Computed values

At the r²SCAN+rVV10 level, glassy Se0.46Ge0.37Te0.17 (remark: a learned potential made the glass) shows a mass density ρ_m of 4.674 g/cm3, a Young modulus of 21.522 GPa, a mean coordination number (MCN) of 2.720, a mean bond length ⟨d⟩ of 2.464 Å and a formation energy E_f of -0.122 eV per atom.
According to r²SCAN, La4Y3AlO12 (space group P-1) (+1.2% biaxial strain in the (100) plane) has an energy difference ΔE with respect to the unstrained lattice of 2.549 meV per atom and a ⟨σ_∥⟩ (tension positive) of 2.572 GPa.
According to r²SCAN, from the optical spectrum, the potassium tungsten oxide K12WO6 (space group P21/c) has a Drude plasma frequency of 2.64 eV.
At the r²SCAN+rVV10 and r²SCAN level, ScSb3Te6 (space group R-3m) shows a Raman shift of the strongest line of 123 1/cm, an integrated intensity of the strongest Raman line as a percentage of the total of 27, a scattering efficiency of the strongest Raman line of 150000 ×10⁻⁹ per cm per sr, a differential Raman cross section per unit volume summed over all lines of 540000 ×10⁻⁹ per cm per sr and an average electronic dielectric constant of 21.27.
According to r²SCAN, YSc3Hf intermetallic (space group P-1) has an elastic constant C44 of 38.7 GPa, an elastic constant C55 of 31.1 GPa, an elastic constant C66 of 35.3 GPa, an elastic constant C14 of 3.2 GPa, an elastic constant C15 of 1.3 GPa and an elastic constant C16 of -2.6 GPa.
According to HSE06, the molybdenum technetium oxide MoTcO5 (space group C2/c) has a calculated electronic band gap of 1.2 eV.
According to r²SCAN, the lithium zinc indium fluoride LiZnInF6 (space group P42nm) has a cell volume per atom of 12 Å³/atom.
According to PBEsol+U, SrGeF6 (space group R-3m) (remark: without LO-TO splitting) has a highest Γ-point phonon frequency of 614 1/cm.
At the r²SCAN level, the yttrium aluminum telluride Y5Al2Te (space group I4/mcm) shows a number of electrons in occupied 5p states per Te atom of 4.4 and an E_F-referenced center of mass of the occupied Te 5p partial DOS of -4.47 eV.
At the r²SCAN level, Ca2NBr (space group R-3m) shows a highest phonon frequency ω_max of 502 1/cm, an ω_LO,max at Γ of 501 1/cm, an average phonon wavenumber of 219 1/cm, a first-moment Debye temperature of 421 K, a largest gap in the vibrational density of states (VDOS) of 0 1/cm and an energy of zero-point lattice vibrations of 40.8 meV per atom.
At the LAK level, Al6N2P3As (space group P3m1) (remark: doubtful: it includes the strain energy of another functional's geometry) shows a ΔH_f of -0.6 eV per atom.
According to r²SCAN, Sc3Pd2PtIn3 intermetallic (space group P-62m) has a bandgap calculated with spin–orbit coupling (SOC) of 0.00 eV.
At the r²SCAN+rVV10 level, Sn(100) on WSi2(110) (molybdenum disilicide structure) shows an ideal work of separation (W_sep) of 1.82 J m⁻², an effective work of adhesion min(W_sep, 2γ_metal) of 1.19 J m⁻², an angle of contact of 0 ° and an interfacial distance of 2.46 Å.
At the LDA level, Y3Zn2Ga intermetallic (space group P4/mmm) (remark: without LO-TO splitting) shows a highest Γ-point phonon frequency of 160 1/cm.
At the OFR2 level, La2AsTe (space group R-3m) shows a density of states within about 0.4 eV of the Fermi energy of 0.452 states/eV per atom.
According to HSE06 + SOC, electron carriers in barium zirconium titanium oxide Ba4ZrTi3O12 (space group I4mm) has a highest power factor normalised by the relaxation time at 300 K with a Seebeck coefficient of magnitude no less than 100 microvolts per K of 7.3 ×10¹⁰ W/(m K² s).